r²SCAN+rVV10 gives CeHIBr (space group P-3m1) a formation energy relative to the convex hull of 0.0 meV/atom, an energy of cohesion of 3.98 eV/atom, a D_calc of 5.39 g/cc and an energy of formation including the spin-orbit interaction of -1.571 eV/atom. r²SCAN gives KNa₄CuO₂S (space group P4/mmm) a formation energy relative to the convex hull of 24 meV/atom, an energy of cohesion of 3.20 eV/atom and a D_calc of 2.40 g/cc. r²SCAN gives RbMg2Zn2P3 (space group R-3m) a formation energy relative to the convex hull of 55 meV/atom, an energy of cohesion of 2.72 eV/atom and a D_calc of 3.31 g/cc. r²SCAN predicts that Na4GeS4 (space group P-421c) has a formation energy relative to the convex hull of 0.0 meV/atom, an energy of cohesion of 3.36 eV/atom and a D_calc of 2.39 g/cc.